DFT results

HSE06 run on hafnon (HfO4Si), vacancy–phosphorus complex (Vac_Hf–P_Si) (remark: the host may rearrange around P_Si–v_Hf(+2); P_Si–v_Hf can rearrange into a lower defect; shallow levels aren't counted) finished: maximum stable defect charge q = 2 e
HSE06 run on corundum (Al2O3), nitrogen–magnesium complex (N_O–Mg_Al) (remark: Mg_Al–N_O(+4) can rearrange into a lower defect; Mg_Al–N_O(+4) may not be converged; shallow levels aren't counted) finished: maximum stable defect charge q = 4 e
HSE06 run on 4H-CSi, vacancy–vacancy complex (Vac_Si–Vac_Si) (remark: v_Si–v_Si(0) can rearrange into a lower defect; shallow levels aren't counted) finished: maximum stable defect charge q = 0 e
HSE06 run on diamond cubic Si (Fd-3m, cubic), carbon–indium complex (C_i–In_Si) (remark: shallow levels aren't counted) finished: maximum stable defect charge q = 0 e, min. stable charge state = -1 e
HSE06 run on hexagonal GaN, calcium–beryllium complex (Ca_Ga–Be_Ga) (remark: the host may rearrange around Be_Ga–Ca_Ga(+1); shallow levels aren't counted) finished: maximum stable defect charge q = 1 e
HSE06 run on hexagonal La2O3 (P-3m1, trigonal), substitutional fluorine on the oxygen site (F_O) (remark: shallow levels aren't counted) finished: maximum stable defect charge q = 1 e, min. stable charge state = -1 e
HSE06 run on monoclinic Ga2O3, lithium–beryllium complex (Li_i–Be_Ga) (remark: shallow levels aren't counted) finished: maximum stable defect charge q = 1 e, min. stable charge state = 0 e